Calculated properties

BBaF₂GaO₃ [P6₃/m], Er_Ba, growth conditions giving the lowest defect formation energy by r2SCAN with HSE06 band edges -> defect formation energy of the +1 charge state for EF at the valence band edge -1.93 eV, defect formation energy of the 0 charge state for EF at the valence band edge 3.62 eV, defect formation energy of the -1 charge state for EF at the valence band edge 9.40 eV
AlCu₂GaSe₄ [I4̄2m], V_Cu, growth conditions giving the lowest defect formation energy by r2SCAN with HSE06 band edges -> defect formation energy of the 0 charge state for EF at the valence band edge 0.34 eV, defect formation energy of the -1 charge state for EF at the valence band edge 0.41 eV
Ca₆K₂O₁₅Si₄ [P2/c], N_O, 2e position (0, 0.26, 0.25), grown under conditions most conducive to this defect by r2SCAN with HSE06 band edges -> defect formation energy of the 0 charge state for EF at the valence band edge 1.70 eV, defect formation energy of the -1 charge state for EF at the valence band edge 3.94 eV
antifluorite Mg2Ge [Fm-3m], B on Ge's site, in the growth that favours it most by r2SCAN with HSE06 band edges -> defect formation energy of the 0 charge state for EF at the valence band edge 1.59 eV, defect formation energy of the -1 charge state for EF at the valence band edge 1.61 eV
ZnSnSbAs [Cc], Sn vacancy, in the growth that favours it most by r2SCAN+rVV10 with HSE06 band edges -> defect formation energy of the +2 charge state for EF at the valence band edge 2.06 eV, defect formation energy of the +1 charge state for EF at the valence band edge 1.82 eV, defect formation energy of the 0 charge state for EF at the valence band edge 1.42 eV, defect formation energy of the -1 charge state for EF at the valence band edge 2.47 eV, defect formation energy of the -2 charge state for EF at the valence band edge 2.79 eV, defect formation energy of the -3 charge state for EF at the valence band edge 3.73 eV
β-MgMoO4 [C2/m], Mo on Mg's site, site 4i at 0.2 0 0.36, in the growth that favours it most by r2SCAN with HSE06 band edges -> defect formation energy of the +3 charge state for EF at the valence band edge -5.58 eV, defect formation energy of the +2 charge state for EF at the valence band edge -4.34 eV, defect formation energy of the +1 charge state for EF at the valence band edge -2.12 eV, defect formation energy of the 0 charge state for EF at the valence band edge 2.08 eV, defect formation energy of the -1 charge state for EF at the valence band edge 6.85 eV
Ta2O5 [Cm], Cl on O's site, site 2a at 0.59 0 0.37, in the growth that favours it most by r2SCAN with HSE06 band edges (remark: further charges may be stable) -> defect formation energy of the +1 charge state for EF at the valence band edge -1.85 eV, defect formation energy of the 0 charge state for EF at the valence band edge 2.18 eV
CuHg2BS4 [I-4], Cu on Hg's site, site 2b at 0 0 0.5, in the growth that favours it most by r2SCAN with HSE06 band edges (remark: further charges may be stable) -> defect formation energy of the -1 charge state for EF at the valence band edge 0.77 eV, defect formation energy of the -2 charge state for EF at the valence band edge 2.65 eV
Ga₄HgSb₄Te [R3m], V_Ga, Wyckoff position 3a at (0, 0, 0.2), chemical potentials most favourable to the defect by r2SCAN+rVV10 with HSE06 band edges -> defect formation energy of the +1 charge state for EF at the valence band edge 2.59 eV, defect formation energy of the 0 charge state for EF at the valence band edge 2.21 eV, defect formation energy of the -1 charge state for EF at the valence band edge 2.23 eV, defect formation energy of the -2 charge state for EF at the valence band edge 2.38 eV, defect formation energy of the -3 charge state for EF at the valence band edge 2.76 eV
tetragonal BaO₃Ti [P4mm], S_O, 1b site (0.5, 0.5, 0.04), under growth conditions most favorable to the defect by r2SCAN with HSE06 band edges (remark: By its imaginary polar vibration the perfect crystal would distort at 0 K, and these numbers are for the undistorted form) -> defect formation energy of the 0 charge state for EF at the valence band edge 2.46 eV
Y2ScN3 [P-3m1], Mn on Sc's site, in the growth that favours it most by r2SCAN with HSE06 band edges (remark: further charges may be stable) -> defect formation energy of the -1 charge state for EF at the valence band edge 2.16 eV
Sb16Se21S3 [P-1], Se vacancy, site 2i at 0.39 0.7 0.71, in the growth that favours it most by r2SCAN+rVV10 with HSE06 band edges (remark: further charges may be stable) -> defect formation energy of the +2 charge state for EF at the valence band edge -0.58 eV, defect formation energy of the +1 charge state for EF at the valence band edge 0.52 eV, defect formation energy of the 0 charge state for EF at the valence band edge 1.02 eV